First-principles data

formula; symmetry; system; method; remark; surface ionisation energy [eV]; expt.
AlGa2N3; Imm2; (010) surface plane, GaN-terminated, with AlN beneath, from the bulk band edges; r2SCAN; -; 6.2; -
GaIn4PAs4; Cm; (010) surface plane, film 8.4 angstroms in thickness; PBEsol; -; 5.0; -
hexagonal gadolinium indate; -; (21-30) surface plane, terminated by In0.5O (out of GdInO3), with a half layer of O, GdIn0.5O (out of GdInO), a half layer of O and GdInO3 beneath, from the bulk band edges; r2SCAN; -; 5.8; -
LiGaSi2O6; C2/c; (100) surface, ending in O over O and Si, from the bulk band edges; r2SCAN; -; 9.3; -
AgBSe2; I-42d; (102) surface plane, Se-terminated, with Ag2B2Se2 beneath, from the bulk band edges; HSE06; -; 5.8; -
Ba2LaTaO6; C2/m; (001) surface, ending in half a plane of La over O, from the bulk band edges; r2SCAN; -; 3.2; -
CaPdPt2O6; Cmmm; (001) surface, ending in half a plane of Pt2O2 over CaPdO4, from the bulk band edges; HSE06; -; 6.3; -
Bi2O2(SO4); C2/c; (110) surface, ending in Bi over Bi and 5 O, from the bulk band edges; r2SCAN; -; 5.7; -
KYbB4H16; C2/c; (010) surface plane, terminated by 2 H, with 2 H, a half layer of H, 2 B and 2 H beneath, from the bulk band edges; r2SCAN; -; 8.4; -
Ge4Se3S; P-1; (001) surface, ending in 2 Ge over SeS, from the bulk band edges; HSE06; -; 5.0; -
Mg2InTaO6; R3; (11-20) surface, ending in 2 O over O, from the bulk band edges; HSE06; -; 8.3; -
potassium tetrabromoplatinate(II) (K2PtBr4); P4/mmm; (111) surface plane, Br-terminated, with K2PtBr2 beneath, from the bulk band edges; HSE06; -; 6.5; -
InGaF6; R-3; (11-20) surface, 5.2 Å film; r2SCAN; -; 10.2; -
Hf2SrBaO6; I-42m; (110) surface plane, BaSrO2-terminated, with O beneath, from the bulk band edges; r2SCAN; -; 4.2; -
cupric oxide (CuO); P42/mmc; (201) surface plane, Cu-terminated, with O beneath, from the bulk band edges; HSE06; -; 6.7; CuO (C2/c): surface ionisation energy = 5.34 eV (photoemission threshold)
AgNa2As; Cmcm; (001) surface plane, terminated by a half layer of Na2As, with Ag beneath, from the bulk band edges; r2SCAN; -; 3.5; -
VTlCs2Se4; I-42m; (001) surface plane, film 11.5 angstroms in thickness; optPBE-vdW; -; 4.9; -
ZrBa5N4F2; Amm2; (100) surface plane, BaF2-terminated, with Ba2N beneath, from the bulk band edges; HSE06; The ionisation energy lies outside the usual range, so it may be wrong; 2.0; -
Al5P2Sb3; R3m; (11-20) surface plane, film 8.3 angstroms in thickness; rMS-RPBEl; -; 5.1; -
PZT 50/50 (Pb2ZrTiO6); P4mm; (110) surface plane, terminated by a half layer of Pb2O2, with ZrTiO4 beneath, from the bulk band edges; r2SCAN; -; 5.8; -
tetragonal TlS; I4/mcm; (100) surface, 7.7 Å film; r2SCAN; -; 6.0; -
CaP4O11; P21/c; (10-1) surface plane, terminated by a half layer of O, with a half layer of O and PO beneath, from the bulk band edges; r2SCAN; -; 8.9; -
CoAgF5; C2/c; (110) surface plane, terminated by a half layer of F, with F and F beneath, from the bulk band edges; HSE06; -; 10.8; -
Cs2H2SiP4O14; P-1; (10-1) surface plane, terminated by H (out of HP), with O, Cs, O, P (out of HP) and O beneath, from the bulk band edges; r2SCAN; -; 6.5; -
GaZn2AgTe4; I-42m; (102) surface plane; r2SCAN; -; 5.3; -
lanthanum chromite (LaCrO3); R-3c; (10-14) surface plane, O-terminated, with LaCrO beneath, from the bulk band edges; r2SCAN+U; -; 5.5; -
tribarium silicate (Ba3SiO5); I4/mcm; (100) surface plane, Ba-terminated, with 2 O beneath, from the bulk band edges; r2SCAN; -; 3.4; -
Al4Sb3As; P-43m; (100) surface, ending in half a plane of Sb over 2 Al, from the bulk band edges; r2SCAN+rVV10; -; 5.3; -
hcp yttrium trihydride; P63cm; (10-10) surface plane, H-terminated, with YH, H and YH3 beneath, from the bulk band edges; r2SCAN; -; 2.9; -
VInZnF6; C2; (10-1) surface plane, F-terminated, with ZnInVF4 beneath, from the bulk band edges; HSE06; -; 6.9; -
SnTiBa2O6; Fm-3m; (211) surface plane; r2SCAN; -; 6.0; -
InCa3Na3P4; P63mc; (11-20) surface plane, terminated by Na (out of NaCa), with P, Ca (out of NaCa) and NaCaInP2 beneath, from the bulk band edges; r2SCAN; -; 2.6; -